[DFT-LDA] RuCu2Al (space group Pmmm): volume of the conventional unit cell = 48.52 Å³, number of atoms in the cell = 4, volume per atom = 12.13 Å³
[PET-OMat-S (machine-learned potential)] arsenopyrite-type FeSbS: volume of the conventional unit cell (12 atoms) = 199.5 Å³
[HSE] RbTlH2S2 (space group I4/m): volume of the conventional unit cell = 578.4 Å³, number of atoms in the cell = 24
[GGA-PBEsol] KTlS3 (space group Cmc21): volume of the conventional unit cell (Z = 4) = 508.3 Å³